Simulation summary

We ran HSE06@PBE on brucite MgH2O2 (space group P-3m1, no. 164) and found that its calculated band gap is 6.50 eV.
We ran HSE06 on AgInOCl2 (space group Cmcm, no. 63) and found that its calculated band gap is 0.63 eV.
We ran revPBE on Ag5PdSn2 (space group Pmm2, no. 25) and found that its calculated band gap is 0.00 eV.
When LiLuSi2N4 (space group Pc) is calculated with HSE06, the calculated band gap is 5.15 eV.
When Ba2HfSe4 (space group I4/mmm, no. 139) is calculated with HSE06, the calculated band gap is 1.16 eV.
When La2MnRhO6 (space group C2/m, no. 12) is calculated with HSE06, the calculated band gap is 1.56 eV.
When CsKHfCl6 (space group F-43m, no. 216) is calculated with HSE06, the calculated band gap is 5.52 eV.
We ran r2SCAN on MnB4O7 (space group Cmcm) and found that its calculated band gap is 3.86 eV.